## BaHfP2 (R-3m, no. 166)
OFR2 results
unit-cell volume (hexagonal axes, 12 atoms): 286.2 Å³

## BaPbSO6 (F-43m, no. 216)
DFT-PBEsol results
unit cell volume: 547.9 Å³
number of atoms in the cell: 36

## TiIrO4 (P21/c)
DFT-r2SCAN results
cell volume: 750.2 Å³
number of formula units Z: 12
volume per atom: 10.42 Å³

## AlB4P5 (R3m, no. 160)
PET-OMat-S (machine-learned potential) results
conventional cell volume (hexagonal axes): 396.9 Å³
number of atoms in the cell: 30

## Nb3CoMo4 (P4/mmm, no. 123)
DFT-PBEsol results
conventional cell volume: 123.9 Å³
number of formula units Z: 1
volume per atom: 15.49 Å³

## Y2Co3Al9 (Cmcm, no. 63)
DFT-PBE results
unit cell volume: 885.9 Å³
number of atoms in the cell: 56

## LaAlPAs (R3m)
MS1 results
unit cell volume (hexagonal axes, Z = 6): 702.4 Å³

## Cs2TeF6 (P3m1, no. 156)
DFT-r2SCAN results
cell volume V: 182.3 Å³
number of formula units Z: 1
volume per atom: 20.26 Å³

## ZrSSe (P3m1, no. 156)
PBE+D3(BJ) results
volume of the unit cell: 69.23 Å³
number of formula units Z: 1

## ordered Sc2.5In0.5N2 (R-3m, no. 166)
DFT-r2SCAN results
volume of the conventional unit cell (hexagonal axes): 408.3 Å³
number of atoms in the cell: 30
volume per atom: 13.61 Å³

## Si (Ia-3)
GFN1-xTB (tight binding) results
unit cell volume: 322.5 Å³
number of atoms in the cell: 16
volume per atom: 20.16 Å³

## Rh (Fm-3m)
DFT-PBEsol results
volume of the unit cell: 54.49 Å³
number of atoms in the cell: 4
volume per atom: 13.62 Å³

## Ca3Zr2TiN6 (C2/m, no. 12)
DFT-PBEsol results
conventional cell volume (Z = 2): 298.6 Å³
volume per atom: 12.44 Å³

## ordered W0.5Mo0.5Te2 (Cc, no. 9)
optB88-vdW results
cell volume V: 645.4 Å³
number of atoms in the cell: 24

## TiAs2S6 (R3, no. 146)
r2SCAN+D3(BJ) results
cell volume (hexagonal axes): 635.9 Å³
number of atoms in the cell: 27
volume per atom: 23.55 Å³

## AuScO (P4/nmm, no. 129)
DFT-r2SCAN results
unit-cell volume (Z = 2): 91.50 Å³
volume per atom: 15.25 Å³

## Mn3P2 (C2/m, no. 12)
r2SCAN+rVV10 results
conventional cell volume: 267.0 Å³
number of formula units Z: 4

## NbRu2Zn (Fm-3m, no. 225)
PET-OMat-S (machine-learned potential) results
cell volume: 238.3 Å³
number of atoms in the cell: 16

## Ag2CdGeTe2Se2 (C2)
r2SCAN+rVV10 results
unit cell volume (Z = 2): 460.3 Å³

## PbBe3O4 (Ama2)
DFT-r2SCAN results
cell volume (32 atoms): 331.8 Å³

## RbNdW2O8 (C2/c)
DFT-r2SCAN results
unit-cell volume: 674.9 Å³
number of atoms in the cell: 48

## Ca2HfOS3 (Immm, no. 71)
DFT-HSE06 results
unit cell volume (Z = 2): 294.4 Å³

## Pb2AlTaO6 (Fm-3m, no. 225)
DFT (LDA) results
unit cell volume (Z = 4): 468.6 Å³

## β-LiAsSe2
DFT-PBEsol results
unit cell volume: 331.0 Å³
number of atoms in the cell: 16